Calculated properties

Li2O4Rb2Si (space group P-1, triclinic), O self-interstitial, defect formation energy minimized over growth conditions; r²SCAN with HSE06 band edges; formation energy with Fermi level at valence band top (charge +1): 1.29 eV; formation energy with Fermi level at valence band top (charge 0): 2.11 eV; formation energy with Fermi level at valence band top (charge -1): 5.47 eV; formation energy with Fermi level at valence band top (charge -2): 9.26 eV
AgCd2GaSe4 (space group I-42m, tetragonal), Co substitutional on Ga, defect formation energy minimized over growth conditions; r²SCAN+rVV10 with HSE06 band edges; formation energy with Fermi level at valence band top (charge +2): 1.21 eV; formation energy with Fermi level at valence band top (charge 0): 0.90 eV; formation energy with Fermi level at valence band top (charge -1): 1.49 eV
double perovskite La2MgO6Pt, O self-interstitial, defect formation energy minimized over growth conditions; r²SCAN with HSE06 band edges (remark: further charges may be stable); formation energy with Fermi level at valence band top (charge 0): 2.88 eV; formation energy with Fermi level at valence band top (charge -1): 5.24 eV; formation energy with Fermi level at valence band top (charge -2): 7.25 eV
alpha-Mg2O7V2, O self-interstitial, defect formation energy minimized over growth conditions; r²SCAN with HSE06 band edges; formation energy with Fermi level at valence band top (charge +2): -0.86 eV; formation energy with Fermi level at valence band top (charge +1): 1.44 eV; formation energy with Fermi level at valence band top (charge 0): 2.61 eV; formation energy with Fermi level at valence band top (charge -1): 6.25 eV; formation energy with Fermi level at valence band top (charge -2): 8.99 eV
Cu2GeSe3 (space group Cc, monoclinic), Ge self-interstitial, defect formation energy minimized over growth conditions; r²SCAN with HSE06 band edges (remark: further charges may be stable); formation energy with Fermi level at valence band top (charge +2): 1.53 eV
ordered Mg0.75Zn0.25O (space group Cmmm, orthorhombic), O self-interstitial, defect formation energy minimized over growth conditions; r²SCAN with HSE06 band edges; formation energy with Fermi level at valence band top (charge 0): 3.56 eV; formation energy with Fermi level at valence band top (charge -1): 8.09 eV; formation energy with Fermi level at valence band top (charge -2): 12.33 eV
BaP2Si2 (space group P4_2mc, tetragonal), C substitutional on P, defect formation energy minimized over growth conditions; r²SCAN with HSE06 band edges; formation energy with Fermi level at valence band top (charge 0): 2.95 eV; formation energy with Fermi level at valence band top (charge -1): 3.17 eV
CuAu-ordered GaSb0.5As0.5, As on the Ga site, defect formation energy minimized over growth conditions; r²SCAN+rVV10 with HSE06 band edges (remark: further charges may be stable); formation energy with Fermi level at valence band top (charge +2): 1.61 eV; formation energy with Fermi level at valence band top (charge +1): 1.55 eV; formation energy with Fermi level at valence band top (charge 0): 1.82 eV
stannite CdCu2S4Sn, Sb substitutional on Sn, defect formation energy minimized over growth conditions; r²SCAN with HSE06 band edges; formation energy with Fermi level at valence band top (charge +1): 0.29 eV; formation energy with Fermi level at valence band top (charge 0): 1.00 eV; formation energy with Fermi level at valence band top (charge -1): 2.18 eV
La2O2Se (space group P-3m1, trigonal), O on the Se site, defect formation energy minimized over growth conditions; r²SCAN with HSE06 band edges (remark: further charges may be stable); formation energy with Fermi level at valence band top (charge 0): 0.72 eV
Ag2CdSe2SiTe2 (space group C2, monoclinic), F substitutional on Se, defect formation energy minimized over growth conditions; r²SCAN+rVV10 with HSE06 band edges (remark: further charges may be stable); formation energy with Fermi level at valence band top (charge +1): 0.67 eV; formation energy with Fermi level at valence band top (charge -1): 3.13 eV
GaSe2 (space group P1, triclinic), F substitutional on Se, 1a site at x = 0.4, y = 0.49, z = 0.43, growth conditions giving the lowest defect formation energy; r²SCAN+rVV10 with HSE06 band edges; formation energy with Fermi level at valence band top (charge -1): 1.13 eV
Ag2GeS2Te (space group Imm2, orthorhombic), vacancy on the Te sublattice, defect formation energy minimized over growth conditions; r²SCAN+rVV10 with HSE06 band edges (remark: further charges may be stable); formation energy with Fermi level at valence band top (charge +2): 1.88 eV; formation energy with Fermi level at valence band top (charge +1): 1.99 eV; formation energy with Fermi level at valence band top (charge -2): 3.32 eV
BiGeTe3 (space group P-31m, trigonal), F substitutional on Te, defect formation energy minimized over growth conditions; r²SCAN+rVV10 with HSE06 band edges; formation energy with Fermi level at valence band top (charge +1): 0.77 eV; formation energy with Fermi level at valence band top (charge -1): 1.31 eV
Rb2SrThS4 (space group P2/m), Y on Th's site, in the growth that favours it most; r²SCAN+rVV10 with HSE06 band edges; formation energy with Fermi level at valence band top (charge +1): 0.69 eV; formation energy with Fermi level at valence band top (charge 0): 0.88 eV; formation energy with Fermi level at valence band top (charge -1): 1.75 eV
DyKS2 (space group R-3m, rhombohedral), Co substitutional on Dy, defect formation energy minimized over growth conditions; r²SCAN+rVV10 with HSE06 band edges (remark: further charges may be stable); formation energy with Fermi level at valence band top (charge -2): 5.57 eV
Ba2O8Si2Ti (space group P4bm, tetragonal), vacancy on the O sublattice, 2a site at x = 0, y = 0, z = 0.78, growth conditions giving the lowest defect formation energy; r²SCAN with HSE06 band edges (remark: further charges may be stable); formation energy with Fermi level at valence band top (charge +2): -7.52 eV; formation energy with Fermi level at valence band top (charge +1): -3.56 eV; formation energy with Fermi level at valence band top (charge 0): 1.33 eV
Sr2MgMoO6 (space group I4/m), Mg on Mo's site, in the growth that favours it most; r²SCAN with HSE06 band edges; formation energy with Fermi level at valence band top (charge -3): 9.81 eV; formation energy with Fermi level at valence band top (charge -4): 11.95 eV
Ni2Sc2O7 (space group Fd-3m), Zr on Sc's site, in equilibrium with the phases into which the crystal would decompose; r²SCAN with HSE06 band edges (remark: further charges may be stable); formation energy with Fermi level at valence band top (charge +1): -1.33 eV; formation energy with Fermi level at valence band top (charge 0): 0.64 eV
P2SbSe6Tl (space group P2_1, monoclinic), Br substitutional on Se, 2a site at x = 0.34, y = 0.41, z = 0.99, growth conditions giving the lowest defect formation energy; r²SCAN+rVV10 with HSE06 band edges; formation energy with Fermi level at valence band top (charge +1): 0.00 eV; formation energy with Fermi level at valence band top (charge -1): 1.99 eV
MgO7S2 (space group P-1, triclinic), Li substitutional on Mg, 1a site at x = 0, y = 0, z = 0, growth conditions giving the lowest defect formation energy; r²SCAN with HSE06 band edges (remark: further charges may be stable); formation energy with Fermi level at valence band top (charge 0): 0.85 eV; formation energy with Fermi level at valence band top (charge -1): 2.94 eV
HgRh2Se4 (space group Fd-3m), Rh on Hg's site, in the growth that favours it most; r²SCAN with HSE06 band edges; formation energy with Fermi level at valence band top (charge +2): 0.29 eV; formation energy with Fermi level at valence band top (charge +1): 0.49 eV; formation energy with Fermi level at valence band top (charge 0): 0.96 eV; formation energy with Fermi level at valence band top (charge -1): 1.71 eV; formation energy with Fermi level at valence band top (charge -2): 3.08 eV
ordered Hg0.25Cd0.75Te (space group P-43m, cubic), Te self-interstitial, defect formation energy minimized over growth conditions; r²SCAN+rVV10 with HSE06 band edges; formation energy with Fermi level at valence band top (charge +4): 2.25 eV; formation energy with Fermi level at valence band top (charge +3): 1.79 eV; formation energy with Fermi level at valence band top (charge +2): 1.31 eV; formation energy with Fermi level at valence band top (charge +1): 1.49 eV; formation energy with Fermi level at valence band top (charge 0): 1.78 eV
Al4O15Sc2Sr6 (space group C2, monoclinic), Si substitutional on Al, Wyckoff 4c, x = 0.02, y = 0.5, z = 0.23, in the chemical potential limit that most favors the defect; r²SCAN with HSE06 band edges; formation energy with Fermi level at valence band top (charge +1): -3.86 eV
Ga2O3 (space group Pbcn), O vacancy, site 4c at 0 0.95 0.25, in the growth that favours it most; r²SCAN with HSE06 band edges; formation energy with Fermi level at valence band top (charge +2): -5.17 eV
BeHg4Se5 (space group I-4, tetragonal), Li substitutional on Hg, defect formation energy minimized over growth conditions; r²SCAN+rVV10 with HSE06 band edges; formation energy with Fermi level at valence band top (charge +1): 1.05 eV; formation energy with Fermi level at valence band top (charge 0): 0.55 eV; formation energy with Fermi level at valence band top (charge -1): 0.56 eV
K3NaO6Th2 (space group C2/c, monoclinic), Ba substitutional on K, at (0.23, 0.08, 0.5), Wyckoff 8f, defect E_form minimized over allowed chemical potentials; r²SCAN with HSE06 band edges (remark: further charges may be stable); formation energy with Fermi level at valence band top (charge +1): -3.04 eV; formation energy with Fermi level at valence band top (charge -1): 7.31 eV
NdEr3S6 (space group P21/m), Zr on Nd's site, in the growth that favours it most; r²SCAN with HSE06 band edges (remark: further charges may be stable); formation energy with Fermi level at valence band top (charge +2): -0.07 eV; formation energy with Fermi level at valence band top (charge +1): -0.55 eV; formation energy with Fermi level at valence band top (charge 0): 0.92 eV
Ca5N6Si2 (space group C2/m, monoclinic), S substitutional on N, 4i site at (0.36, 0, 0.07), under the growth conditions most favorable for the defect; r²SCAN with HSE06 band edges; formation energy with Fermi level at valence band top (charge +1): 0.14 eV; formation energy with Fermi level at valence band top (charge 0): 2.93 eV; formation energy with Fermi level at valence band top (charge -1): 5.01 eV
FO4PZr (space group C2/c, monoclinic), Cl substitutional on O, at (0.16, 0.01, 0.41), Wyckoff 8f, defect E_form minimized over allowed chemical potentials; r²SCAN with HSE06 band edges; formation energy with Fermi level at valence band top (charge +1): -2.48 eV; formation energy with Fermi level at valence band top (charge 0): 2.36 eV; formation energy with Fermi level at valence band top (charge -1): 6.67 eV
BO3SbSr3 (space group P6_3/mmc, hexagonal), interstitial H atom, defect formation energy minimized over growth conditions; r²SCAN with HSE06 band edges; formation energy with Fermi level at valence band top (charge +1): 0.43 eV; formation energy with Fermi level at valence band top (charge 0): 1.63 eV; formation energy with Fermi level at valence band top (charge -1): 3.08 eV
CoGeTe (space group Pbca, orthorhombic), O substitutional on Te, defect formation energy minimized over growth conditions; r²SCAN with HSE06 band edges; formation energy with Fermi level at valence band top (charge +1): 3.04 eV; formation energy with Fermi level at valence band top (charge 0): 3.10 eV; formation energy with Fermi level at valence band top (charge -1): 3.49 eV; formation energy with Fermi level at valence band top (charge -2): 5.01 eV